Simulation summary

Si (space group Ia$\bar{3}$) | MACE-MPA-0 (machine-learned potential) | unit cell volume (16 atoms): 294.6 Å³ | volume per atom: 18.41 Å³
tetragonal perovskite SrHfO$_3$ | SevenNet-0 (machine-learned potential) | cell volume: 278.5 Å³ | number of atoms in the cell: 20
HfTaTi$_2$N$_4$ (space group I4/mmm) | PBEsol | volume of the conventional unit cell: 163.0 Å³ | number of formula units Z: 2 | volume per atom: 10.19 Å³
Hg2GeS4 (space group I-4) | r²SCAN | conventional cell volume (14 atoms): 336.1 Å³ | volume per atom: 24.01 Å³
YNi$_2$B$_2$C (space group I4/mmm) | PBE | unit-cell volume: 130.5 Å³ | number of formula units Z: 2 | volume per atom: 10.88 Å³
Sr$_2$AgGe$_2$ (space group C2/m) | r²SCAN | cell volume (20 atoms): 534.6 Å³ | volume per atom: 26.73 Å³
NaCu$_2$Ga$_3$ (space group P4/nmm) | r2SCAN+rVV10 | cell volume V: 221.5 Å³ | number of atoms in the cell: 12 | volume per atom: 18.46 Å³
BiCuTiO4 (space group Cmme) | r2SCAN+rVV10 | unit cell volume (Z = 4): 382.2 Å³ | volume per atom: 13.65 Å³